Q: What does r²SCAN give for Y3ScIn [Cmcm]?
A: The shortest Y–Sc bond length is 3.33 Å and the shortest Y–In bond length is 3.35 Å.

Q: What does HSE give for Zn3B7O13Cl [F-43c]?
A: The theoretical E_gap is 6.82 eV.

Task: estimate the r²SCANh result for LiRhSe2 [P-3m1] (pressurized to 4 GPa).
Answer: volume 16.9 Å³ per atom

Task: estimate the HSE result for a neutral O vacancy (next to 1 Cu and 1 Fe) in BaLa4FeCu4O13 [P4/m] (46-atom cell) (remark: doubtful).
Answer: total magnetization of the cell 10 μB and maximum spin magnetic moment on a single atom 4.139 μB

Q: What does HSE give for an Y3Ni2Si2(010) slab [Immm] (d_slab = 8.1 Å) (remark: doubtful: it includes the strain energy of another functional's geometry)?
A: The surface energy σ is 1.52 J/m^2.

Task: estimate the HISS result for a RbY2TlS4(11-20) slab [P-6m2] (d_slab = 8.0 Å).
Answer: surface ionization potential 5.20 eV

Task: estimate the r²SCAN result for La2(HPO3)3·H2O [C2/c].
Answer: energy spacing of the two uppermost valence bands 0.00 eV

Q: What does GGA-PBEsol give for TaNiCuZn [F-43m]?
A: The mean density of states in a window of roughly ±0.4 eV centred on EF is 0.452 states/eV per atom.

Q: What does r²SCAN give for LaRh6Sb4 [P-6m2]?
A: The number of electrons in occupied 5d states per La atom is 2.2, the mean energy of the filled lanthanum 5d states measured from the Fermi level is -3.05 eV, the number of electrons in occupied 4f states per La atom is 0.2, the mean energy of the filled lanthanum 4f states measured from the Fermi level is -2.10 eV, the number of electrons in occupied 4d states per Rh atom is 8.5 and the mean energy of the filled rhodium 4d states measured from the Fermi level is -2.65 eV.

Q: What does r²SCAN+U give for SrLaMnSbO6 [Pc]?
A: The magnetic moment is 0.00 μB/atom.

Task: estimate the r²SCAN result for Li7TlAg32F40 [P4].
Answer: mass density 7.04 g cm⁻³, formation energy with respect to competing phases 30 meV per atom and cohesive energy Ec 3.26 eV/atom

Task: estimate the r²SCAN result for BaPd2In2 [I4/mmm].
Answer: number of electrons in occupied 5p states per Ba atom 5.9, mean energy of the filled barium 5p states measured from the Fermi level -13.63 eV, number of electrons in occupied 4d states per Pd atom 9.4, mean energy of the filled palladium 4d states measured from the Fermi level -2.92 eV, number of electrons in occupied 5s states per In atom 1.3 and mean energy of the filled indium 5s states measured from the Fermi level -5.53 eV

Q: What does r²SCAN+rVV10 give for cubic Ni(111) on rhombohedral Ga2O3(0001) (remark: this method failed a lab check: work of separation)?
A: The work of interfacial separation is 1.43 J/m^2.

Q: What does r²SCAN give for CaZn6Ga6 [Immm]?
A: The modulus of rigidity is 16.0 GPa, the elastic modulus is 44.5 GPa, the transverse contraction ratio is 0.39, the mass density is 6.49 g cm⁻³, the bulk modulus −V(∂P/∂V) is 68.7 GPa and the A^U is 0.49.

Q: What does MGGAC give for Au incorporated on the Ga sublattice in corundum-type gallium(III) oxide (doped with 6.25% gold)?
A: The total magnetization of the cell is 1.998 μB and the maximum spin magnetic moment on a single atom is 0.998 μB.

Q: What does r²SCAN give for a neutral vacancy on the Ge sublattice in BaPdGe3 [I4mm] (4b position, fractional coordinates (0, 0.5, 0.25), germanium-rich conditions)?
A: The formation energy E_f is 0.96 eV.

Q: What does HSE give for KCuPdF6 [P2]?
A: The theoretical Eg (direct) is 2.10 eV.

Task: estimate the mBEEF result for Ir2NiSi6 [P-3m1] (using the Co2NiSi6 cell parameters).
Answer: theoretical E_gap 0.00 eV

Q: What does r²SCAN give for MgTaB4 [P6/mmm]?
A: The real part of the dielectric function at 633 nm is 3.3 and the imaginary part of the dielectric function at 633 nm is 20.

Task: estimate the r²SCAN+rVV10 result for a-Hf0.79Y0.21OxNy (N/(N+O) = 0.08) (remark: a learned potential made the glass).
Answer: ρ 8.70 g cm⁻³

Q: What does HSE give for a TeOF2(001) slab [P21] (F termination above Te, from the bulk band edges)?
A: The surface ionization potential is 8.67 eV.

Task: estimate the r²SCAN result for an orthorhombic KDP(100) slab (O termination above HO).
Answer: outward shift δz of outer O atoms with respect to mid-slab -0.06 Å

Task: estimate the r²SCAN result for Pd5Sn7 [C2].
Answer: formation energy from the elements -0.38 eV/atom

Q: What does r²SCAN give for HfNF [I41md]?
A: The magnetic moment is 0.00 μB/atom.

Task: estimate the GGA-PBEsol result for LaGeS [P4/nmm].
Answer: volume 23.4 Å³ per atom

Q: What does r²SCAN+rVV10 give for chalcopyrite copper gallium sulfide?
A: The formation energy from the elements is -0.71 eV/atom.

Task: estimate the r²SCAN result for Sc3CoAl3Ge2 [P-62m].
Answer: volume 16.8 Å³ per atom

Task: estimate the r²SCAN result for EuRhGe3 [I4mm].
Answer: average net Bader charge per Eu atom 1.39 e, average net Bader charge per Rh atom -0.89 e and average net Bader charge per Ge atom -0.16 e

Task: estimate the r²SCAN result for Ta4CrMn [P4/mmm].
Answer: lattice constant a 3.107 Å, lattice parameter c 9.739 Å, mass density 14.67 g cm⁻³, nearest-neighbor distance averaged over all atoms 2.662 Å and mean separation ⟨d⟩ between tantalum and its 14 closest neighbors 2.927 Å

Q: What does GGA-PBEsol give for GaO [Imm2] (+0.5% uniaxial strain along [010])?
A: The volume is 15.4 Å³ per atom.

Task: estimate the r²SCAN+rVV10 result for Y6IrTe5 [C2/m].
Answer: volume dependence of the magnetic moment, ∂ln m/∂ln V 1.52 and bulk modulus −V(∂P/∂V) 54.5 GPa

Q: What does r²SCAN give for Ba2Cd(HPO4)2(H2PO4)2 [P21/c]?
A: The E_above_hull is 0.0 meV per atom, the cohesive energy Ec is 4.87 eV/atom and the mass density is 3.82 g cm⁻³.